DFT results

[r2SCAN meta-GGA] LaPtAl2Si (I4mm): bulk modulus B = 107 GPa
[r2SCAN meta-GGA] Y4IrSn3 (Pmm2): formation energy per atom = -0.8 eV/atom
[r2SCAN meta-GGA] LaCuSeS (P21/c): cv at 298 K = 0.302 J g⁻¹ K⁻¹
[HSE12s] Hf4Co7Ge6 (Im-3m): N(E) within ~0.4 eV of EF = 0.508 states/eV per atom
[HSE06+SOC] Bi4TeS5 (C2/m): Seebeck coeff. (intrinsic, 3rd most conductive direction, 300 K) = 685 uV/K, Seebeck coeff. (intrinsic, 3rd most conductive direction, 600 K) = 452 uV/K, Seebeck coeff. (intrinsic, 3rd most conductive direction, 900 K) = 365 uV/K
[r2SCAN+SOC] BaSr4Te5 (I4/mmm): undoped conductivity σ divided by scattering time τ at 900 K = 0.00013 ×10¹⁸ per Ω m s
[HSE06+SOC] cesium tin(IV) iodide (Fm-3m), mobile holes (h⁺): S (600 K, doping 1e+18 cm⁻³) = 610 uV/K, S (600 K, doping 1e+19 cm⁻³) = 446 uV/K, S (600 K, doping 1e+20 cm⁻³) = 257 uV/K, S (600 K, doping 1e+21 cm⁻³) = 112 uV/K
[HSE06 hybrid DFT] GdTaO3 (Amm2): formation energy per atom = -3.1 eV/atom
[r2SCAN meta-GGA] TaGa2Al (I-4m2): closest Ga–Al contact distance = 2.68 Å, closest Ta–Ga contact distance = 2.68 Å
[r2SCAN meta-GGA] RbDyO2 (R-3m): closest Dy–O contact distance = 2.31 Å, closest Rb–O contact distance = 2.91 Å
[r2SCAN+rVV10 with HSE06 band edges] cubic GaAs (110) covered by orthorhombic Bi2SiO5 (100): VBO (Bi2SiO5 − GaAs) = -2.40 eV
[r2SCAN+rVV10] trigonal HfS2 (0001) on top of tetragonal RbAlF4 (100): ideal work of separation = 0.22 J/m², minimum distance across the interface d_min = 3.14 Å, interface dipole barrier = 0.21 eV
[r2SCAN meta-GGA] Ba3MgRh2O9 (P63/mmc): EFG tensor eigenvalue Vzz for Mg = 0.28 ×10²¹ V/m², quadrupole asymmetry parameter for magnesium = 0.12, Mg quadrupolar coupling constant CQ (absolute value) = 1.33 MHz, highest Mg NQR frequency = 0.398 MHz, EFG tensor eigenvalue Vzz for Rh = -5.82 ×10²¹ V/m², quadrupole asymmetry parameter for rhodium = 0.83
[r2SCAN meta-GGA] ScCuB4 (Pbam): DOS at the Fermi level = 0.31 per eV per atom
[rMS-RPBEl] CsKZnO2 (I4mm): mean atomic volume = 26 A^3/atom
[r2SCAN+rVV10] Cs5KH6 (C2/m): E above hull = 15 meV per atom, cohesive energy = 1.86 eV/atom, calculated density = 3.33 g cm⁻³
[r2SCAN+rVV10] Tb4OsBr4 (C2/c): average QTAIM atomic volume of Tb = 19.0 Å³, average QTAIM atomic volume of Os = 33.8 Å³, average QTAIM atomic volume of Br = 34.5 Å³
[r2SCAN meta-GGA] Mg4Pd3Sn8 (P-4m2): N_4d(EF) of Pd in states/(eV·Pd atom) = 0.22, N_5s(EF) of Sn in states/(eV·Sn atom) = 0.074, N_5p(EF) of Sn in states/(eV·Sn atom) = 0.53
[r2SCAN meta-GGA] RuSeS (P213), at 300 K: lattice thermal conductivity = 21 W m⁻¹ K⁻¹, κ_lat without phonon-isotope scattering = 22 W m⁻¹ K⁻¹, κL at 100 nm grain size = 11 W m⁻¹ K⁻¹, lattice thermal diffusivity αL = 9.3 mm²/s, volumetric heat capacity at constant volume = 2.24 MJ/(m³ K), heat-capacity-weighted mean anharmonic linewidth relative to frequency (%) = 0.31
[r2SCAN+rVV10] Im-3m Nb(110) on Cmcm Nb2B3(010): ideal work of separation = 4.18 J/m², minimum distance across the interface d_min = 2.70 Å, ΔΦ (Nb relative to Nb2B3) = 0.511 eV
[r2SCAN meta-GGA] Rh3ZnIn2 (P4/mmm): intraband plasma frequency = 4.50 eV, RMS Fermi velocity = 6.84 ×10⁵ m/s, bulk resistivity × electron mean free path = 20.0 ×10⁻¹⁶ Ω m², ωp,min = 3.95 eV, largest principal value of ωp = 4.75 eV, resistivity × MFP along the best axis = 18.4 ×10⁻¹⁶ Ω m²
[r2SCAN+rVV10] tetragonal Bi2OS2 (001) on top of tetragonal Sr2TiO4 (001): ideal work of separation = 0.852 J/m², minimum distance across the interface d_min = 2.99 Å, interface dipole barrier = 1.91 eV
[r2SCAN meta-GGA] Sc4Mg3Ga (101) surface (P4/mmm), Sc termination above Mg: WF = 3.2 eV
[r2SCAN+rVV10 with HSE06 band edges] alpha-SnSe (Pnma), interstitial H: transition level ε(1+/1−) measured from the VBM = 0.92 eV, transition level ε(1+/1−) measured down from the CBM = 0.12 eV